Computed values

When Rh2BaGeAs (space group I4mm) is calculated with LDA, the density of states within about 0.2 eV of the Fermi energy is 0.478 states/eV per atom.
We ran PBEsol on Ga5P4Sb (space group Imm2) (biaxially strained by +1% in the (100) plane, cell otherwise fixed) and found that its lowest q = 0 optical phonon frequency ν_opt (minus sign if imaginary) is 55.89 cm^-1.
When an oxygen interstitial (O_i) in TiMg6O8 (space group Fm-3m) is calculated with r2SCAN with HSE06 band edges, the (3+/2+) CTL above the VBM is 0.67 eV, the (3+/2+) CTL below the CBM is 4.80 eV, the (2+/1+) CTL above the VBM is 0.75 eV, the (2+/1+) CTL below the CBM is 4.72 eV, the (1+/0) CTL above the VBM is 1.40 eV and the (1+/0) CTL below the CBM is 4.07 eV.
We ran r2SCAN+rVV10 on tantalum arsenide (001) covered by VNi3(001), lattice match 2 and found that its minimum interfacial distance is 2.37 Å.